Simulation summary

2D heterostructure SnSe2/ZrSe2
functional: r2SCAN+rVV10
binding energy between the layers: 13.29 meV/Å²
d_interlayer: 3.431 angstrom
interface dipole potential step: -0.058 eV

2D heterostructure MoTe2/WSeS
functional: r2SCAN+rVV10
binding energy between the layers: 17.4 meV/Å²
d_interlayer: 3.64 angstrom
interface dipole potential step: -0.0743 eV

phosphorene on ZrS3
functional: r2SCAN+rVV10
binding energy between the layers: 17.1 meV/Å²
d_interlayer: 3.45 angstrom
interface dipole potential step: 0.0987 eV

PbBi2Te4 on GaTe
functional: r2SCAN+rVV10
binding energy between the layers: 12.71 meV/Å²
d_interlayer: 3.817 angstrom
interface dipole potential step: 0.072 eV

2D heterostructure BiTeCl/MoS2
functional: r2SCAN+rVV10
binding energy between the layers: 12.3 meV/Å²
d_interlayer: 3.31 angstrom
interface dipole potential step: -0.0208 eV

BiOCl on ZrS2
functional: r2SCAN+rVV10
binding energy between the layers: 12.1 meV/Å²
d_interlayer: 3.27 angstrom
interface dipole potential step: -0.0707 eV

InSe on PdSe2
functional: r2SCAN+rVV10
binding energy between the layers: 12.97 meV/Å²
d_interlayer: 3.312 angstrom
interface dipole potential step: -0.041 eV

2D heterostructure SnS2/MoSi2N4
functional: r2SCAN+rVV10
binding energy between the layers: 16.1 meV/Å²
d_interlayer: 3.34 angstrom
interface dipole potential step: 0.0982 eV